First-principles data

Formula	Method	Remark	Result
ZnPtF6(01-12)/ScAl3N4(010) [wurtzite (11-20)] stack	r2SCAN+rVV10	-	work of interfacial separation 2.09 J/m2; shortest nearest-neighbour distance across the interface 1.72 Å; interfacial dipole 3.01 eV
TaGe2(10-10)/triclinic HfZrO4(101) [baddeleyite (-101)] stack	r2SCAN+rVV10	this method failed a lab check: work of separation	work of interfacial separation 1.90 J/m2
HgCdTe2(001) [zincblende (100)]/CdZnTe2(100) [zincblende (110)] stack	r2SCAN+rVV10	-	work of interfacial separation 0.22 J/m2; shortest nearest-neighbour distance across the interface 2.85 Å; interfacial dipole -0.15 eV
NiSb(10-10)/AlSb(110) stack	r2SCAN+rVV10	this method failed a lab check: work of separation	work of interfacial separation 0.814 J/m2
ScSe(100)/LiBr(100) stack	r2SCAN+rVV10	this method failed a lab check: work of separation	work of interfacial separation 0.695 J/m2
ZnF2(100)/LuNbO4(110) stack	r2SCAN+rVV10	-	work of interfacial separation 1.23 J/m2; shortest nearest-neighbour distance across the interface 1.93 Å; interfacial dipole 1.33 eV
Cs2S(100)/Si(100) stack	r2SCAN+rVV10	-	work of interfacial separation 0.882 J/m2; shortest nearest-neighbour distance across the interface 2.18 Å; interfacial dipole -3.52 eV
Fm-3m Ir(110) on Pnma LaAsTe(001)	r2SCAN+rVV10	this method failed a lab check: work of separation	work of interfacial separation 2.71 J/m2
Sn(101)/MgPd(110) stack	r2SCAN+rVV10	-	work of interfacial separation 1.76 J/m2; shortest nearest-neighbour distance across the interface 2.59 Å; ΔΦ (Sn relative to MgPd) -0.05 eV
TlInSe2(110)/SrY2O4(100) stack	r2SCAN+rVV10	-	work of interfacial separation 0.721 J/m2; shortest nearest-neighbour distance across the interface 2.56 Å; interfacial dipole 1.12 eV
monoclinic Ga2O3(100)/KN3(001) stack	r2SCAN+rVV10	-	work of interfacial separation 0.35 J/m2; shortest nearest-neighbour distance across the interface 2.21 Å; interfacial dipole 0.90 eV
hexagonal YSi2(10-10)/MoP(10-10) stack	r2SCAN+rVV10	-	work of interfacial separation 1.65 J/m2; shortest nearest-neighbour distance across the interface 2.17 Å; ΔΦ (YSi2 relative to MoP) -0.82 eV